Simulation summary

compound	symmetry	functional	result
In2GaN2As	P3m1	PET-OMAD-S (machine-learned potential)	cell volume 211.2 Å³; number of formula units Z 2
FrCuTe3Se	P2_12_12_1	r2SCAN+rVV10	cell volume 826.1 Å³; number of formula units Z 4; volume per atom 34.42 Å³
SnGeO4	Cm	MACE-MPA-0 (machine-learned potential)	cell volume 308.5 Å³; number of formula units Z 4
VW5Sn2	P-4m2	DFT-PBEsol	cell volume (8 atoms) 129.6 Å³
CdIn4Sb4Se	R3m	r2SCAN+rVV10	cell volume (hexagonal axes, Z = 3) 1006 Å³
MgAg2Sn	Fm-3m	DFT-r2SCAN	cell volume (16 atoms) 311.5 Å³; volume per atom 19.47 Å³
LiZrPdAl	P42/mmc	DFT-r2SCAN	cell volume 129.9 Å³; number of atoms in the cell 8; volume per atom 16.23 Å³
BaCa4Cd	P4/mmm	HSEsol	cell volume 241.8 Å³; number of atoms in the cell 6; volume per atom 40.30 Å³
LiGaC	F-43m	r2SCAN+D3(BJ)	cell volume (12 atoms) 121.7 Å³
Fe2CoPd	P4/mmm	DFT-PBE	cell volume (Z = 1) 50.69 Å³
BaB2O2F4	C2	DFT-HSE06	cell volume 235.6 Å³; number of atoms in the cell 18; volume per atom 13.09 Å³
vanadium(IV) selenide	R-3m	r2SCAN+D3(BJ)	cell volume (hexagonal axes, 9 atoms) 186.9 Å³
quartz (silicon(IV) oxide)	P3_221	DFT (LDA)	cell volume 109.1 Å³; number of formula units Z 3; volume per atom 12.12 Å³
TiNb3	P4/mmm	DFT (LDA)	cell volume (Z = 1) 67.04 Å³; volume per atom 16.76 Å³
Li4NiSn4O12	I2_12_12_1	DFT-r2SCAN	cell volume (84 atoms) 959.3 Å³
Al6AsP5	Cm	DFT-PBEsol	cell volume (24 atoms) 500.4 Å³